First-principles data

Within DFT (r2SCAN), Zr3Sc (No. 25) is found to have an ε_1 at 633 nm of 0.36 and an optical dielectric constant (imaginary part, 633 nm) of 27.

Ag3Sr2 (No. 71) was studied in DFT (r2SCAN), where its ε_1 at 633 nm equals -9.1 and its optical dielectric constant (imaginary part, 633 nm) equals 7.7.

Within DFT (r2SCAN), NiAl5 (P4/mmm) is found to have an ε_1 at 633 nm of -34 and an optical dielectric constant (imaginary part, 633 nm) of 42.

Zr2PTe (No. 160) was studied in DFT (r2SCAN), where its ε_1 at 633 nm equals 0.87 and its optical dielectric constant (imaginary part, 633 nm) equals 12.

Within DFT (r2SCAN), AgPt4La2Ge3 (No. 115) is found to have an ε_1 at 633 nm of 0.40 and an optical dielectric constant (imaginary part, 633 nm) of 13.

V5Mo2Ir (I4/mmm) was studied in DFT (r2SCAN), where its ε_1 at 633 nm equals -2.4 and its optical dielectric constant (imaginary part, 633 nm) equals 33.

SnCu5Pd6 (No. 65) was studied in DFT (r2SCAN), where its ε_1 at 633 nm equals -9.4 and its optical dielectric constant (imaginary part, 633 nm) equals 17.

AuCu2La8 (No. 12) was studied in DFT (r2SCAN), where its ε_1 at 633 nm equals -13 and its optical dielectric constant (imaginary part, 633 nm) equals 24.

Within DFT (r2SCAN), Ru2Ta2Sc (No. 63) is found to have an ε_1 at 633 nm of 12 and an optical dielectric constant (imaginary part, 633 nm) of 28.

Within DFT (r2SCAN), Pt3Cr5 (No. 65) is found to have an ε_1 at 633 nm of 5.1 and an optical dielectric constant (imaginary part, 633 nm) of 23.

Y2Rh4AlGe3 (P-4m2) was studied in DFT (r2SCAN), where its ε_1 at 633 nm equals -1.1 and its optical dielectric constant (imaginary part, 633 nm) equals 14.

PtRuMn6 (No. 123) was studied in DFT (r2SCAN), where its ε_1 at 633 nm equals 2.0 and its optical dielectric constant (imaginary part, 633 nm) equals 30.

Within DFT (r2SCAN), Ca5AuSn4 (P4/mmm) is found to have an ε_1 at 633 nm of -7.8 and an optical dielectric constant (imaginary part, 633 nm) of 10.

Au5AgMg2 (No. 139) was studied in DFT (r2SCAN), where its ε_1 at 633 nm equals -12 and its optical dielectric constant (imaginary part, 633 nm) equals 7.0.

PbIrBr6 (C2/m) was studied in r2SCAN+rVV10, where its ε_1 at 633 nm equals 5.2 and its optical dielectric constant (imaginary part, 633 nm) equals 0.68.

rock-salt tantalum monocarbide (No. 225) was studied in DFT (r2SCAN), where its ε_1 at 633 nm equals -9.8 and its optical dielectric constant (imaginary part, 633 nm) equals 9.3.